Ga₅ZnAg (#15)
functional: r²SCAN
unscreened intraband plasma energy: 6.12 eV
minimum unscreened plasma energy over polarizations: 5.95 eV
energy of the lowest-lying plasmon: 13.07 eV
localized surface plasmon resonance quality factor −ε_1/ε_2 at 633 nm: 1.3
solar absorptance α_s (opaque): 16 %
luminous transmittance of a 10 nm thick film: 10 %

InMgSc₆ (#123)
functional: r²SCAN
unscreened intraband plasma energy: 2.67 eV
minimum unscreened plasma energy over polarizations: 2.36 eV
energy of the lowest-lying plasmon: 12.63 eV
localized surface plasmon resonance quality factor −ε_1/ε_2 at 633 nm: 0.43
solar absorptance α_s (opaque): 43 %
luminous transmittance of a 10 nm thick film: 42 %